Computed values

| compound | space group | theory | remark | formation energy [eV atom⁻¹] |
|---|---|---|---|---|
| In$_{7}$Sb$_{2}$ | P-31m | r²SCAN | - | 0.07 |
| C$_{9}$H$_{7}$P$_{3}$ | P-1 | LDA | doubtful: it includes the strain energy of another functional's geometry | 0.29 |